Computed values

| Crystal | Symmetry | Method | Result |
|---|---|---|---|
| Ag4Sn2Te5 | R-3m | r2SCAN+rVV10 | elastic constant (C11) 60.4 GPa; elastic constant (C12) 42.4 GPa; elastic constant (C13) 40.2 GPa; elastic constant (C33) 80.9 GPa; elastic constant (C44) 6.0 GPa; elastic constant (C14) -1.4 GPa |
| VO2(A) | P4/ncc | r2SCAN+U | elastic constant (C11) 208 GPa; elastic constant (C12) 109 GPa; elastic constant (C13) 138 GPa; elastic constant (C33) 316 GPa; elastic constant (C44) 52.9 GPa; elastic constant (C66) 54.4 GPa |